Calculated properties

* Mn2(SO3)(OH)2 (space group Pnma): r2SCAN+U electrons per atom (filled shells, O 2p) 5.0, band centre from the valence band top (filled shells, O 2p) -4.61 eV
* Mn₂Ta Laves phase: DFT (r2SCAN) states at the Fermi level 0.78 per eV per atom
* BT4 (space group Pmmn), substitutional carbon on the oxygen site, 2b site (0.25, 0.75, 0.16), under growth conditions most favorable to the defect: r2SCAN with HSE06 band edges (remark: further charges may be stable) formation energy with Fermi level at valence band top (charge +4) -8.50 eV, formation energy with Fermi level at valence band top (charge +3) -5.03 eV, formation energy with Fermi level at valence band top (charge +2) -1.85 eV, formation energy with Fermi level at valence band top (charge 0) 4.50 eV, formation energy with Fermi level at valence band top (charge -1) 7.68 eV
* C5H5BrClN (space group Pca21): r2SCAN+rVV10 shifted to the HSE06 gap refractive index at 589 nm (along a) 1.79, refractive index at 589 nm (along b) 1.73, refractive index at 589 nm (along c) 2.07
* lutetium stannate (space group C2/m): HISS mean electron mass 0.42 electron masses
* KNb0.5Sb0.5O3/KTaO3 on K0.5Ag0.5TaO3(001): a dielectric-dependent hybrid + SOC hole barrier from the first layer into the second -0.227 eV, calculated first layer's gap 4.659 eV, calculated second layer's gap 3.808 eV
* Ni₆P₇O₂₄ (space group P2₁/m): r2SCAN+U mean Bader charge (Ni) 1.48 e, mean Bader charge (P) 3.89 e, mean Bader charge (O) -1.50 e
* Zr3Pd4P4 (space group Immm): DFT (r2SCAN) electrons per atom (filled shells, Zr 4d) 3.0, band centre from the Fermi level (filled shells, Zr 4d) -3.04 eV, electrons per atom (filled shells, Pd 4d) 9.1, band centre from the Fermi level (filled shells, Pd 4d) -4.09 eV, electrons per atom (filled shells, P 3p) 3.8, band centre from the Fermi level (filled shells, P 3p) -4.60 eV
* Sn₄Cu₄Dy₃ (space group Immm): DFT (r2SCAN) states at the Fermi level per eV per atom of its element (Dy 5d) 0.34, states at the Fermi level per eV per atom of its element (Cu 3d) 0.062, states at the Fermi level per eV per atom of its element (Sn 5s) 0.011, states at the Fermi level per eV per atom of its element (Sn 5p) 0.16
* Sr2Ir3AuGa4 (space group P-4m2): DFT (r2SCAN) permittivity at 633 nm (ε1) -5.0, permittivity at 633 nm (ε2) 17
* La2InAl5 (space group Amm2): DFT (r2SCAN) plasma frequency 3.31 eV, rms Fermi velocity 5.36 ×10⁵ m/s, resistivity times mean free path 25.7 ×10⁻¹⁶ Ω m², lowest plasma frequency 2.59 eV, highest plasma frequency 4.41 eV, resistivity times mean free path along best axis 14.8 ×10⁻¹⁶ Ω m²
* Ag5(AsO4)F2 (space group Amm2): DFT (r2SCAN) energy above hull 24 meV/atom, cohesive energy 3.40 eV/atom, density 6.85 g/cm³
* La2CuAl7 (space group P-4m2): DFT (r2SCAN) interband ε2 (0.5 eV) 78, interband ε2 (0.75 eV) 55, interband ε2 (1 eV) 42, interband ε2 (1.25 eV) 40, interband ε2 (1.5 eV) 34, interband ε2 (2 eV) 29
* Cs3SbS3 (space group P213): r2SCAN+rVV10 energy of formation -1.19 eV per atom
* VNa₃OS₃(010) surface (space group Cmc2₁), Na₃S₃ termination above VO, from the bulk band edges: DFT (r2SCAN) surface ionization energy 5.62 eV
* α-tellurium(IV) oxide (space group P4₁2₁2), electron transport: HSE06 + SOC Seebeck coefficient at 600 K (doping 1e+18 per cm³) -732 μV/K, Seebeck coefficient at 600 K (doping 1e+19 per cm³) -533 μV/K, Seebeck coefficient at 600 K (doping 1e+20 per cm³) -336 μV/K, Seebeck coefficient at 600 K (doping 1e+21 per cm³) -148 μV/K